[HSE06] La3ZnO6 (Cmc21): sizes of the largest moments within atomic spheres (O) = 0.58 μB
[HSE06] RaPt₂O₆ (P3̄1m): sizes of the largest moments within atomic spheres (Pt) = 0.31 μB, sizes of the largest moments within atomic spheres (O) = 0.18 μB
[HSE06] Sr₂Fe(PO₄)₃ (C2/c): sizes of the largest moments within atomic spheres (Fe) = 4.08 μB, sizes of the largest moments within atomic spheres (O) = 0.41 μB
[HSE06] CrTa₂O₅N (P1): sizes of the largest moments within atomic spheres (Cr) = 2.47 μB
[HSE06] Ba₃Ce₂O₆ (C2/m): sizes of the largest moments within atomic spheres (Ce) = 0.90 μB
[HSE06] BiFePaO6 (Cmm2): sizes of the largest moments within atomic spheres (Fe) = 4.05 μB, sizes of the largest moments within atomic spheres (O) = 0.13 μB
[HSE06] BiMgF₆ (P3̄1c): sizes of the largest moments within atomic spheres (Bi) = 0.16 μB, sizes of the largest moments within atomic spheres (F) = 0.12 μB
[HSE06] Dy₂Cu(SO₄)₂(TeO₃)₂ (P1̄) (remark: 4f moments left out): sizes of the largest moments within atomic spheres (Cu) = 0.76 μB
[HSE06] WO(PO4) (C2/c): sizes of the largest moments within atomic spheres (W) = 0.43 μB
[HSE06] Ag₂As₂O₇ (Fd3̄m): sizes of the largest moments within atomic spheres (Ag) = 0.49 μB
[HSE06] VOI (Pmmn): sizes of the largest moments within atomic spheres (V) = 1.54 μB
[HSE06] CaBiTeO₆ (P3̄1c): sizes of the largest moments within atomic spheres (Bi) = 0.14 μB, sizes of the largest moments within atomic spheres (O) = 0.13 μB